Calculated properties

According to r²SCAN, Y<sub>3</sub>MgRh<sub>3</sub>Zn<sub>2</sub> in Amm2, orthorhombic has an electron-phonon interaction constant λ<sub>el</sub>-ph of 0.37, a percentage of the electron-phonon coupling constant λ from the three lowest branches of 28 %, a superconducting critical temperature T<sub>c</sub> of 0.00 K, an anisotropic T<sub>c</sub> of 0.10 K, an electronic heat capacity coefficient renormalised by electron-phonon coupling of 13 mJ/(K² mol of formula units) and a total density of states at E<sub>F</sub> (spin up + spin down) of 0.44 per eV per atom.
According to r2SCAN+U, Li<sub>3</sub>V<sub>2</sub>F<sub>8</sub> in P2<sub>1</sub>/c, monoclinic has a shortest Li–F distance of 1.86 Å and a shortest V–F distance of 1.95 Å.